{"formula": "Sr2CrMoO6", "sg": "I4/mmm", "xc": "r²SCAN", "volume of the conventional unit cell [Å³]": 478.8, "number of atoms in the cell": 40}
{"formula": "BiScSe2Te", "sg": "R3m", "xc": "PBE+D3(BJ)", "unit cell volume (hexagonal axes) [Å³]": 414.5, "number of formula units Z": 3}